First-principles data

CsRu(SO4)2 (R-3, rhombohedral) by r²SCAN => θCW -4.8 K